Calculated properties

hexagonal Nb5Ge3C [P6_3/mcm, No. 193]
functional: r²SCAN
volume of the unit cell (18 atoms): 275.8 Å³
volume per atom: 15.32 Å³

L10 NiFe [P4/mmm]
functional: r²SCAN
volume of the unit cell (Z = 1): 22.30 Å³

cubic Al4PN3 [Pm-3m, No. 221]
functional: r²SCAN
volume of the unit cell: 82.97 Å³
number of formula units Z: 1

tetragonal Ir4SmB4 [P4_2/n, No. 86]
functional: r²SCAN
volume of the unit cell (18 atoms): 231.1 Å³
volume per atom: 12.84 Å³

monoclinic PaNiZn2O6 [C2/c, No. 15]
functional: r²SCAN+U
volume of the unit cell (40 atoms): 488.8 Å³

trigonal W3ZrHf2N6 [P3, No. 143]
functional: r²SCAN
volume of the unit cell: 139.3 Å³
number of formula units Z: 1
volume per atom: 11.61 Å³

monoclinic Ni4Ir4ZrHf3 [Cm, No. 8]
functional: r²SCAN+rVV10
volume of the unit cell (24 atoms): 372.0 Å³

monoclinic Ni3RuSi4 [Pm, No. 6]
functional: GGA-PBE
volume of the unit cell (8 atoms): 100.9 Å³

NiMgGa [Amm2]
functional: HSE12s
volume of the unit cell: 194.4 Å³
number of atoms in the cell: 12

monoclinic Ta6Ti2Zr [C2/m, No. 12]
functional: HISS
volume of the unit cell (Z = 2): 332.4 Å³
volume per atom: 18.47 Å³

monoclinic Li2GeO3 (lithium metagermanate) [Cc, No. 9]
functional: MACE-MPA-0+D3(BJ) (machine-learned potential)
volume of the unit cell: 257.1 Å³
number of formula units Z: 4

rhombohedral Ni3IrZr2 [R-3m, No. 166]
functional: r²SCAN
volume of the unit cell (hexagonal axes, Z = 3): 261.1 Å³
volume per atom: 14.50 Å³

SrGa2O4 [Pnma]
functional: r²SCAN
volume of the unit cell (28 atoms): 307.7 Å³

tetragonal InNa2 [I4/mcm, No. 140]
functional: r²SCAN
volume of the unit cell: 380.4 Å³
number of formula units Z: 4

orthorhombic OsCl4 (osmium(IV) chloride) [Cmmm, No. 65]
functional: BEEF-vdW
volume of the unit cell: 265.8 Å³
number of atoms in the cell: 10

tetragonal AlRh2Ni2NaKSi3 [P4/nmm, No. 129]
functional: r²SCAN+rVV10
volume of the unit cell (20 atoms): 363.8 Å³

cubic Ga3Pu [Pm-3m, No. 221]
functional: TM
volume of the unit cell (4 atoms): 72.85 Å³

orthorhombic NiBa2O3 [Cmcm, No. 63]
functional: PBE+U
volume of the unit cell (24 atoms): 439.9 Å³

trigonal RhNaRb2I6 [P-3m1, No. 164]
functional: DFT-LDA
volume of the unit cell: 373.7 Å³
number of atoms in the cell: 10

orthorhombic Zn3Pd13 [Amm2, No. 38]
functional: r²SCAN
volume of the unit cell (32 atoms): 467.8 Å³

Al2O3 [P63/mmc]
functional: MACE-MPA-0 (machine-learned potential)
volume of the unit cell: 93.12 Å³
number of formula units Z: 2
volume per atom: 9.312 Å³

In4AlAs2P3 [Imm2]
functional: DFT-LDA
volume of the unit cell (20 atoms): 497.1 Å³
volume per atom: 24.85 Å³

CaSc4O6 [Cmcm]
functional: r²SCAN
volume of the unit cell: 510.4 Å³
number of atoms in the cell: 44

monoclinic Sn2Li2Se3 [C2/m, No. 12]
functional: r²SCAN+rVV10
volume of the unit cell: 333.6 Å³
number of atoms in the cell: 14